DFT results

formula, space group, method, result
geikielite (MgO3Ti), R-3, rigid-ion Morse (force field), cell volume V (hexagonal axes) 317.1 Å³; number of formula units Z 6
hexagonal-diamond Ge, P63/mmc, rev-vdW-DF2, cell volume V 95.65 Å³; number of atoms in the cell 4; volume per atom 23.91 Å³